Simulation summary

crystal	symmetry	theory	result
Ti$_{5}$Rh$_{4}$Ga	P4/mmm	DFT-r2SCAN	magnetic moment 1.17 μB/formula unit
K$_{2}$CaNpF$_{8}$	I$\bar{4}$m2	DFT-r2SCAN	M$_{tot}$ 3.0 μB per formula unit